Computed values

inverse Heusler Fe₂CoAl
functional: PBEsol
current-weighted average electron MFP ⟨ℓ⟩ at room temperature: 15 nm
current polarization (j_maj − j_min)/(j_maj + j_min): 64 %